Simulation summary

r2SCAN+rVV10 run on amorphous Al80Mg14Zr6 oxide (remark: a learned potential made the glass; this method failed its lab check; its conductivities tend to be low) finished: Allen-Feldman thermal conductivity (600 K) = 1.74 W/(m K)
r2SCAN run on Rb2NaInF6 (Fm-3m) finished: field gradient Vzz (Rb) = 0.00 ×10²¹ V/m², field gradient Vzz (Na) = 0.00 ×10²¹ V/m², field gradient Vzz (In) = 0.00 ×10²¹ V/m², field gradient Vzz (F) = 6.94 ×10²¹ V/m², field gradient's asymmetry (F) = 0.00
r2SCAN+rVV10 run on P6422 TaSi2(10-10) on Cmce BaB2Se6(001) (remark: this method failed a lab check: work of separation) finished: work of separation = 1.54 J/m²
r2SCAN+rVV10 run on CdTeMoO6 (P-42_1m), under uniaxial strain of +1% in the [110] direction finished: lattice constant a = 5.278 Å, lattice constant c = 8.972 Å, density = 5.740 g/cm³, mean distance to the nearest neighbour = 1.862 Å, shortest distance from Mo to its first shell of neighbours = 1.713 Å, longest distance from Mo to its first shell of neighbours = 1.869 Å; vs measured: unstrained CdTeMoO6 (tetragonal, P-421m): a = 5.284 Å, density = 5.682 g/cm³ (X-ray density from lattice parameters)